DFT-HSE06 run on tetragonal zinc tetracyanoplatinate(1 0 2) in #132, terminated by N (out of CN) over C (out of CN) and CN, from the bulk band edges finished: VBM depth below vacuum = 8.21 eV
DFT-r2SCAN run on melilite-type Ca2ZnSi2O7(1 1 0), terminated by SiO over 2 O, from the bulk band edges finished: VBM depth below vacuum = 6.63 eV
DFT-HSE06 run on tungsten ditelluride, substitutional selenium impurity at the tellurium site (Se_Te) in a sheet, with 7.14% selenium (remark: doubtful) finished: VBM depth below vacuum = 5.05 eV
DFT-r2SCAN run on tetragonal Zn2SnON2(1 1 6) in #119 finished: VBM depth below vacuum = 5.71 eV
DFT-HSE06 run on monoclinic Ni3Sn(PO4)4(0 0 1) in #6, terminated by O over P, O, 2 O and Ni, from the bulk band edges (remark: The electron affinity lies outside the usual range, so it may be wrong) finished: VBM depth below vacuum = 10.76 eV
DFT-r2SCAN run on ScF3 in P6/mmm, (10-10) surface, ending in half a plane of ScF over 2 F, from the bulk band edges finished: VBM depth below vacuum = 10.82 eV
r2SCAN+rVV10 run on monoclinic Cu2CdSnTe3S(0 1 0) in #8, terminated by Cu over 2 Te, from the bulk band edges finished: VBM depth below vacuum = 5.28 eV
HISS run on hexagonal NaGaSi(11-20) in #194, 4.1-Å-thick slab finished: VBM depth below vacuum = 3.62 eV
r2SCAN+U run on monoclinic SrVF5(0 0 1) in #14, terminated by F over F and F, from the bulk band edges finished: VBM depth below vacuum = 5.97 eV
DFT-r2SCAN run on RhSbO4 in I41md, (100) surface, ending in O over RhSbO2, from the bulk band edges finished: VBM depth below vacuum = 6.48 eV
DFT-HSE06 run on MgH2OCl2 in Pnma, (001) surface, 11.3 Å film finished: VBM depth below vacuum = 6.30 eV
DFT-r2SCAN run on CsCdBiBr6 in P312, (11-20) surface, 14.5 Å film finished: VBM depth below vacuum = 7.05 eV
DFT (LDA) run on AuBiO2, (001) film, about 12 Å thick (on the ordered crystal's own axes), with Sb for the outermost Bi finished: VBM depth below vacuum = 5.46 eV
r2SCAN+rVV10 run on montroydite (mercuric oxide), (0 2 1) face, terminated by O over 2 Hg, from the bulk band edges finished: VBM depth below vacuum = 6.17 eV
DFT-r2SCAN run on orthorhombic aluminum selenide(1 1 0) in #36 finished: VBM depth below vacuum = 6.62 eV
r2SCAN+U run on monoclinic FeIn3Ti2O10(1 0 1) in #4, terminated by O over 2 O, from the bulk band edges finished: VBM depth below vacuum = 6.84 eV
r2SCAN+D3(BJ) run on PuBr3 in Cmcm, sheet, 2 layers finished: VBM depth below vacuum = 5.83 eV
DFT-HSE06 run on Mg2V2O7 in P-1, (010) surface, ending in O over O, O and Mg2V, from the bulk band edges finished: VBM depth below vacuum = 8.71 eV
DFT-HSE06 run on HfZr3O8 in P-1, (102) surface, ending in 4 O over 2 O, from the bulk band edges finished: VBM depth below vacuum = 6.89 eV
HSE06@PBE run on orthorhombic PbSnTe2 in #38, 2D sheet, 2 layers thick (remark: doubtful) finished: VBM depth below vacuum = 4.01 eV
GAM run on orthorhombic ordered Hf0.5Ti0.5Se2(1 1 0) in #74, 10.3-Å-thick slab finished: VBM depth below vacuum = 5.40 eV
DFT-HSE06 run on Li2O in Pnma, (001) surface, ending in Li over O, from the bulk band edges finished: VBM depth below vacuum = 4.55 eV
HSE06@PBE run on rhombohedral ordered Cd0.5Hg0.5S(11-20) in #160, 4.1-Å-thick slab finished: VBM depth below vacuum = 6.37 eV
r2SCAN+U run on monoclinic Rb2Mn3O4(1 1 0) in #15, terminated by Rb over O, from the bulk band edges finished: VBM depth below vacuum = 1.90 eV